[PBEsol+DMFT] infinite-layer PrNiO2: largest paramagnetic-state d-shell local moment at long times = 0.730 μ_B, highest instantaneous on-site magnetic moment of the d electrons = 1.077 μ_B
[PBEsol+DMFT] Zr4FeCu3 (No. 123): largest paramagnetic-state d-shell local moment at long times = 0.689 μ_B, highest instantaneous on-site magnetic moment of the d electrons = 1.830 μ_B
[PBEsol+DMFT] Mn3AsCl2Br (No. 6): largest paramagnetic-state d-shell local moment at long times = 4.829 μ_B, highest instantaneous on-site magnetic moment of the d electrons = 4.846 μ_B
[PBEsol+DMFT] (11-20)-oriented Zr2TiVN4 surface (No. 160), 4.6 Å thin film: largest paramagnetic-state d-shell local moment at long times = 0.440 μ_B, highest instantaneous on-site magnetic moment of the d electrons = 1.795 μ_B, quasiparticle mass enhancement = 1.241